First-principles data

When monoclinic Rb₂Al₂BiAsH₂ in Pm is calculated with PET-MAD-S 1.6+D3(BJ) (machine-learned potential), the volume of the conventional unit cell is 610.0 Å³ and the number of atoms in the cell is 24. We ran PBEsol on trigonal SrRhO₆At in P312 and found that its volume of the conventional unit cell (9 atoms) is 132.6 Å³ and its volume per atom is 14.73 Å³. When cubic TlO₄F in F-43m is calculated with SevenNet-l3i5 (machine-learned potential), the volume of the conventional unit cell is 439.6 Å³, the number of atoms in the cell is 24 and the volume per atom is 18.32 Å³. We ran PBE on tetragonal PbAu₂O₄ in I4₁/a and found that its volume of the conventional unit cell is 416.6 Å³, its number of formula units Z is 4 and its volume per atom is 14.88 Å³.